Simulation summary

MgS [F-43m], carriers: both by PBEsol, with the gap widened to HSE06's -> ion-clamped dielectric constant (E$_{g}$ increased to the HSE06 value) 3.7, total (electronic + ionic) dielectric constant with the gap shifted to that of HSE06 6.3